Calculations on GdMnGe2O7 (space group Cmme) with r2SCAN+U yield an elastic tensor component C<sub>44</sub> of 98.9 GPa, an elastic tensor component C<sub>55</sub> of 73.3 GPa and an elastic tensor component C<sub>66</sub> of 64.4 GPa.
Calculations on ZnHg3STe3 (space group Pmm2) with SOGGA (remark: doubtful: it includes the strain energy of another functional's geometry) yield an E<sub>f</sub> of -0.18 eV atom⁻¹.
With r2SCAN+rVV10, we obtain for C<sub>14</sub>H<sub>13</sub>N<sub>5</sub>O<sub>5</sub>S (space group P-1) an E<sub>f</sub> of -0.29 eV atom⁻¹.
With r2SCAN, we obtain for Ca<sub>3</sub>Pd<sub>2</sub>Sn<sub>4</sub> (space group C2/m) a R(450 nm) of 50 %, a R(550 nm) of 46 %, a R(633 nm) of 47 % and a R(650 nm) of 48 %.